Calculated properties

Calculations on Lu3Al2F15 (space group P2/c, no. 13) with DFT-r2SCAN yield a total spin moment of 0.00 μB per formula unit.
With DFT-r2SCAN, we obtain for LiYS2 (space group R-3m, no. 166) a total spin moment per formula unit of 0.00 μB.
Calculations on LaAmI4 (space group C2/c, no. 15) with r²SCAN+rVV10 yield a magnetic moment of 0.00 μB/formula unit.
Calculations on NbSeS (space group P-3m1) with rev-vdW-DF2 yield a net magnetisation of 0.00 μB per formula unit.
With DFT-r2SCAN, we obtain for Mg2Hf2PdCdB6 (space group P3m1) a magnetic moment of 0.00 μB/formula unit.
With DFT-r2SCAN, we obtain for LiNbRu2 (space group Fm-3m, no. 225) a total spin moment of 0.00 μB/formula unit.
Calculations on NaLa2Cu2Br2 (space group P-6m2, no. 187) with DFT-r2SCAN yield a net magnetisation per formula unit of 0.00 μB.
Calculations on scheelite-type KReO4 with r²SCAN+rVV10 yield a total spin moment per formula unit of 0.00 μB.
Calculations on LiCuO2 (space group Cmcm, no. 63) with r²SCAN+U yield a net magnetisation per formula unit of 0.00 μB.
Calculations on K4MnN3 (space group P-1) with DFT-r2SCAN yield a total magnetic moment of 0.00 μB/formula unit.
With r²SCAN+U, we obtain for Gd2W4O15 (space group P21/c, no. 14) (remark: the magnetic order is undecided) a magnetic moment of 0.00 μB/formula unit.
Calculations on NiAuSb2 (space group Pnnm) with DFT-r2SCAN yield a magnetic moment of 0.00 μB per formula unit.
With DFT-r2SCAN, we obtain for CdZn3Te4 (space group P-43m, no. 215) a magnetic moment of 0.00 μB per formula unit.
Calculations on SrSiTeO6 (space group P312, no. 149) with DFT-r2SCAN yield a magnetic moment of 0.00 μB per formula unit.
Calculations on Ag44O15 (space group P-42m) with DFT-r2SCAN yield a total magnetic moment per formula unit of 0.00 μB.
With DFT-r2SCAN, we obtain for FePd (space group P2/m, no. 10) a magnetic moment of 3.4 μB/formula unit.